Computed values

[r2SCAN+U] Sr2FeO4 (space group I4/mmm), neutral O vacancy, site 4c at 0 0.5 0, O-rich: formation energy = 1.76 eV
[r2SCAN with HSE06 band edges] Cu2TiTe3 (space group C2/m), Cu vacancy, crystallographic site 4i, (x, y, z) = (0.29, 0, 0.57): transition level above valence band (0/-1) = 0.01 eV, transition level below conduction band (0/-1) = 0.38 eV
[r²SCAN] NbReSi (space group P-62m): absorption of a small sphere in water (400 to 700 nm) = 7.9 μm²/μm³, absorption of a small sphere in water (700 to 1350 nm) = 4.6 μm²/μm³
[r2SCAN+rVV10] C9H6O7Sr (space group P-1): bulk over shear modulus = 2.04, longitudinal sound speed = 4.43 km/s, transverse sound speed = 2.41 km/s, mean sound speed = 2.69 km/s, Debye temperature = 369 K, minimum lattice thermal conductivity = 1.1 W/(m K)
[r2SCAN+U] CaU(PO4)2 (space group Pnma): shear modulus = 51.4 GPa, Young's modulus = 136 GPa, Poisson ratio = 0.32, density = 5.19 g/cm³, hydrostatic bulk modulus = 125 GPa, universal anisotropy index = 3.5
[r2SCAN shifted to the HSE06 gap] Al2Ge2O7 (space group P21/c): onset of direct absorption at 1 per μm = 5.73 eV, calculated onset above band gap = 0.27 eV, onset of direct absorption at 10 per μm = 6.81 eV, direct absorption at 589 nm = 0.00 per μm, efficiency of an ideal solar cell 0.5 μm thick by direct absorption = 0.0 %
[r2SCAN with HSE06 band edges] AuGa2–CdZnTe2(001) interface (remark: this method failed a lab check: a barrier's change between two contacts on one III–V crystal; this method failed a lab check: a barrier's change between two nitrides or other such compounds on Si or Ge): electron barrier = 0.57 eV, hole barrier = 0.91 eV
[r²SCAN] ZrMoAl (space group Amm2): colour CIELAB (L*) = 81, colour CIELAB (a*) = 2, colour CIELAB (b*) = 2, colour CIELAB (C*) = 2